{"formula": "hexagonal InBr2I", "sg": "P6_3/mmc", "xc": "DFT-PBEsol", "volume of the unit cell (8 atoms) [Å³]": 363.7, "volume per atom [Å³]": 45.47}
{"formula": "hexagonal Ta2V3N5", "sg": "P-6m2", "xc": "DFT-PBEsol", "volume of the unit cell [Å³]": 93.36, "number of formula units Z": 1, "volume per atom [Å³]": 9.336}
{"formula": "Na3InF6", "sg": "Fm-3m", "xc": "DFT-r2SCAN", "volume of the unit cell [Å³]": 593.5, "number of atoms in the cell": 40, "volume per atom [Å³]": 14.84}
{"formula": "tetragonal Co3Al", "sg": "I4/mmm", "xc": "DFT-PBEsol", "volume of the unit cell (8 atoms) [Å³]": 87.82, "volume per atom [Å³]": 10.98}
{"formula": "MnNi2", "sg": "I41/amd", "xc": "DFT-r2SCAN", "volume of the unit cell (24 atoms) [Å³]": 276.2}
{"formula": "NiVN", "sg": "P3m1", "xc": "DFT-r2SCAN", "volume of the unit cell (Z = 3) [Å³]": 85.59, "volume per atom [Å³]": 9.510}
{"formula": "rhombohedral ordered Ta0.5Nb0.5As", "sg": "R-3m", "xc": "DFT-PBEsol", "volume of the unit cell (hexagonal axes) [Å³]": 212.5, "number of atoms in the cell": 12}
{"formula": "rhombohedral Ti3TaC2", "sg": "R-3m", "xc": "MACE-MPA-0 (machine-learned potential)", "volume of the unit cell (hexagonal axes) [Å³]": 479.7, "number of formula units Z": 6}
{"formula": "Fe2Co", "sg": "I4/mmm", "xc": "r²SCAN+rVV10", "volume of the unit cell (6 atoms) [Å³]": 68.38}
{"formula": "trigonal SrCuAtO6", "sg": "P312", "xc": "DFT-r2SCAN", "volume of the unit cell [Å³]": 129.2, "number of atoms in the cell": 9}
{"formula": "rhombohedral TmFe2O4", "sg": "R-3m", "xc": "DFT-r2SCAN", "volume of the unit cell (hexagonal axes) [Å³]": 252.8, "number of atoms in the cell": 21, "volume per atom [Å³]": 12.04}
{"formula": "hexagonal Zr2Cu", "sg": "P6_222", "xc": "DFT-r2SCAN", "volume of the unit cell (Z = 6) [Å³]": 343.8}
{"formula": "monoclinic C5H8O3S2", "sg": "P2_1/c", "xc": "r²SCAN+rVV10", "volume of the unit cell [Å³]": 769.0, "number of atoms in the cell": 72}
{"formula": "Sc6Zn5Si", "sg": "Cmmm", "xc": "DFT-PBEsol", "volume of the unit cell (24 atoms) [Å³]": 425.6}
{"formula": "monoclinic Ni2Cu5", "sg": "C2/m", "xc": "DFT-PBEsol", "volume of the unit cell (Z = 2) [Å³]": 153.7}
{"formula": "monoclinic MgHg3S4", "sg": "Pm", "xc": "DFT-r2SCAN", "volume of the unit cell [Å³]": 201.8, "number of formula units Z": 1}
{"formula": "2H-CuInO2", "xc": "PET-OMat-S (machine-learned potential)", "volume of the unit cell [Å³]": 113.9, "number of atoms in the cell": 8}
{"formula": "PtPdGeSi", "sg": "P4mm", "xc": "PET-OMat-S (machine-learned potential)", "volume of the unit cell [Å³]": 62.27, "number of atoms in the cell": 4, "volume per atom [Å³]": 15.57}
{"formula": "tetragonal YNiPO", "sg": "P4/nmm", "xc": "DFT-r2SCAN", "volume of the unit cell [Å³]": 117.0, "number of atoms in the cell": 8}
{"formula": "tetragonal Y2OsAgC", "sg": "P4/mmm", "xc": "HISS", "volume of the unit cell (5 atoms) [Å³]": 95.85, "volume per atom [Å³]": 19.17}
{"formula": "monoclinic Ni4Au", "sg": "C2/m", "xc": "PET-OMat-S (machine-learned potential)", "volume of the unit cell [Å³]": 122.5, "number of atoms in the cell": 10}
{"formula": "tetragonal LaRhH2", "sg": "P4/mmm", "xc": "DFT-r2SCAN", "volume of the unit cell [Å³]": 52.52, "number of formula units Z": 1}
{"formula": "tetragonal CdIn2SiAs4", "sg": "I-42m", "xc": "r²SCAN+rVV10", "volume of the unit cell (16 atoms) [Å³]": 413.6}
{"formula": "rhombohedral PbSnPo2", "sg": "R-3m", "xc": "r²SCAN+rVV10", "volume of the unit cell (hexagonal axes, Z = 3) [Å³]": 420.7, "volume per atom [Å³]": 35.06}